{"formula": "Mo2B", "sg": "Fddd", "xc": "DFT (r2SCAN)", "magnetic moment [μB per formula unit]": 0.00}
{"formula": "Na2HgSiS4", "sg": "I-4", "xc": "r²SCAN+rVV10", "magnetic moment [μB per formula unit]": 0.00}
{"formula": "CeAu2Si2", "sg": "I4/mmm", "xc": "DFT-PBEsol", "remark": "other calculations of this phase find no net moment", "magnetic moment [μB per formula unit]": 0.59}
{"formula": "KSn2I4Br", "sg": "Cmcm", "xc": "r²SCANh", "magnetic moment [μB per formula unit]": 0.00}
{"formula": "Mn4CoPd2Ni", "sg": "I4/mmm", "xc": "DFT-PBEsol", "remark": "another spin order may be lower", "magnetic moment [μB per formula unit]": 18.05}
{"formula": "CsRb3CaCr3Br6Cl6", "sg": "P4mm", "xc": "r²SCAN+rVV10", "remark": "the magnetic order is undecided", "magnetic moment [μB per formula unit]": 12.0}
{"formula": "Ac4Rh3P", "sg": "Pm-3m", "xc": "r²SCAN+rVV10", "magnetic moment [μB per formula unit]": 0.00}
{"formula": "PuB2C", "sg": "R-3m", "xc": "DFT-PBEsol", "magnetic moment [μB per formula unit]": 4.64}
{"formula": "K2Mo3O10 (potassium trimolybdate)", "sg": "Pnma", "xc": "DFT (r2SCAN)", "magnetic moment [μB per formula unit]": 0.00}
{"formula": "Al2SiB2", "sg": "P3m1", "xc": "DFT (r2SCAN)", "magnetic moment [μB per formula unit]": 0.00}
{"formula": "Sb4Te2S", "sg": "R-3m", "xc": "r²SCAN+rVV10", "magnetic moment [μB per formula unit]": 0.00}
{"formula": "Co3Ag6Sn2Bi", "sg": "P3m1", "xc": "DFT (r2SCAN)", "remark": "doubtful; another spin order may be lower", "magnetic moment [μB per formula unit]": 3.85}